Computed values

Task: estimate the r²SCAN result for Sr2MgZn3 in Imm2.
Answer: ε1 at 633 nm -10 and dielectric loss factor ε″ at 633 nm wavelength 7.8